Crystal & Space group & Functional & Result \\
\hline
zirconium(IV) nitride & C2/m & LDA & conventional cell volume 181.4 Å³; number of atoms in the cell 14 \\
TcCuO4 & Cmcm & r²SCAN+U & unit-cell volume 321.6 Å³; number of atoms in the cell 24 \\